Calculated properties

compound & space group & functional & result \\
\hline
intermetallic YFe3Co2 & P6/mmm & r²SCAN & unit cell volume (6 atoms) 87.06 Å³ \\
Cu3Be7B2 & R3m & GGA-PBE & unit cell volume (hexagonal axes, 36 atoms) 297.7 Å³ \\
Al16Ni2Ta4NbTi & Fmm2 & GGA-PBEsol & unit cell volume 1467 Å³; number of atoms in the cell 96; volume per atom 15.28 Å³ \\
intermetallic HfAuAl & P6_3/mmc & HSE12 & unit cell volume 108.0 Å³; number of formula units Z 2 \\